crystal, method, unit cell volume (hexagonal axes) [Å³], number of formula units Z
Chevrel-phase NaMo6Se8, r²SCAN, 964.4, 3